- Ba₃Ga₂N₄ (Pnna): r²SCAN frequency of the highest phonon mode 611 cm-1, highest longitudinal-optic mode frequency at the Brillouin zone centre 611 cm-1, average phonon wavenumber 257 cm-1, Debye temperature θD from the average phonon frequency 494 K, maximum phonon gap 33 cm-1, vibrational energy at 0 K 47.8 meV atom⁻¹
- rhombohedral barium titanate, [11-20] axis strained uniaxially by +0.75%: GGA-PBEsol calculated minimum vertical band gap 2.586 eV [observed: unstrained BaTiO3 (P4mm): smallest direct gap 3.05 eV (298 K, optical absorption)]
- La₆TaO₁₂ (R-3): r²SCAN+rVV10 V/N 15.9 Å3/atom
- CsNa₂Cl₃·2H₂O (C2/c): r²SCAN first moment of the normalized cesium partial phonon density of states 53 cm-1, first moment of the normalized sodium partial phonon density of states 164 cm-1, first moment of the normalized oxygen partial phonon density of states 359 cm-1, first moment of the normalized hydrogen partial phonon density of states 1660 cm-1, first moment of the normalized chlorine partial phonon density of states 124 cm-1